First-principles data

formula & symmetry & functional & remark & result \\
\hline
RuZnAg$_{2}$O$_{4}$ & #2 & DFT (r2SCAN) & the magnetic order is undecided & net magnetic moment 0.00 μB/formula unit \\
BaCuTeF & P4/nmm & DFT (r2SCAN) & - & net moment per formula unit 0.00 μB \\
PdMn$_{3}$ & #59 & DFT (r2SCAN) & - & total magnetic moment per formula unit 0.00 μB \\
In$_{4}$Mg$_{7}$La$_{3}$ & #71 & r2SCAN+rVV10 & - & net magnetic moment 0.00 μB per formula unit \\
VZr2NbO8 & I-4 & rev-vdW-DF2 & another spin order may be lower & net moment per formula unit 2.00 μB \\
Cu7PS6 & P213 & hybrid DFT (HSE06) & - & net moment 0.00 μB/formula unit \\
Ta$_{2}$Zr$_{6}$Hf$_{2}$O$_{21}$ & #46 & DFT (r2SCAN) & - & magnetic moment per formula unit 0.00 μB \\
AgCrTe$_{4}$ & #10 & DFT (r2SCAN) & - & magnetic moment 0.00 μB per formula unit \\
Mg2CdZnTe4 & P-42m & r2SCAN+rVV10 & - & net moment 0.00 μB/formula unit \\
Mg$_{2}$Ca$_{3}$As$_{2}$S$_{2}$ & #164 & DFT (r2SCAN) & - & net moment per formula unit 0.00 μB \\
NiMnF$_{4}$ & #65 & revPBE & - & total spin moment 3.0 μB per formula unit \\
BaNaBN$_{2}$ & #39 & DFT (r2SCAN) & - & magnetic moment 0.00 μB/formula unit \\
ReZnSr$_{2}$O$_{6}$ & #87 & DFT (r2SCAN) & - & magnetic moment 1.0 μB/formula unit \\
UOSe & #129 & hybrid DFT (HSE06) & - & magnetic moment 2.00 μB per formula unit \\
TaOI$_{3}$ & #11 & r2SCAN+rVV10 & - & total magnetic moment 0.00 μB per formula unit \\
Ni$_{2}$SrB$_{2}$C & #139 & DFT (r2SCAN) & - & total spin moment 0.00 μB/formula unit \\
CuY$_{2}$CsTe$_{4}$ & #63 & DFT (r2SCAN) & - & net magnetic moment 0.00 μB per formula unit \\
Sr8Al12O21Te2 & Pm & DFT (r2SCAN) & - & magnetic moment 0.00 μB/formula unit \\
PbRuO3 & Fd-3m & r2SCAN+rVV10 & - & magnetic moment 0.00 μB per formula unit \\
AlPtLu & #189 & DFT (r2SCAN) & - & net moment per formula unit 0.00 μB \\
Fe$_{2}$YMg$_{2}$ & #139 & r2SCAN+SOC & another spin order may be lower & magnetic moment per formula unit 4.09 μB \\
Pt2Sn3 & P63/mmc & DFT-PBE & - & total spin moment 0.00 μB/formula unit \\
Al$_{4}$Au$_{4}$Ba & #87 & DFT (r2SCAN) & - & total spin moment 0.00 μB/formula unit \\
Np$_{3}$YH$_{8}$ & #221 & hybrid DFT (HSE06) & doubtful: the cells may be in different spin or electronic states, so their differences needn't come from the stated change; another spin order may be lower & magnetic moment 13.70 μB/formula unit \\
inverse spinel Ga$_{2}$NiO$_{4}$ & #91 & r2SCAN+U & - & total magnetic moment 0.00 μB/formula unit \\
V$_{3}$GeN & #63 & DFT (r2SCAN) & - & total spin moment per formula unit 0.00 μB \\
NiCoFe$_{2}$ & #99 & DFT-PBEsol & another spin order may be lower & total magnetic moment per formula unit 7.68 μB \\
LiMnF3 & R-3 & DFT (r2SCAN) & - & net magnetisation 0.00 μB per formula unit \\
NaPuF5 & P-1 & DFT (r2SCAN) & - & magnetic moment 4.00 μB/formula unit \\
Ga$_{2}$Rh$_{4}$CoCr & #123 & DFT (r2SCAN) & - & total spin moment 5.14 μB/formula unit \\
La$_{2}$O$_{2}$Te & #139 & hybrid DFT (HSE06) & - & total magnetic moment per formula unit 0.00 μB \\
PtRuW$_{6}$ & #200 & DFT (r2SCAN) & - & magnetic moment per formula unit 0.00 μB \\